Computed values

| Compound | Space group | Functional | Specific heat capacity at 300 K [J g⁻¹ K⁻¹] |
|---|---|---|---|
| Li$_4$Ta$_3$NbO$_{12}$ | R3, No. 146 | r2SCAN | 0.451 |
| tetragonal germanium dioxide | - | r2SCAN | 0.490 |
| CdZn$_7$Se$_8$ | F$\bar{4}$3m, No. 216 | r2SCAN | 0.318 |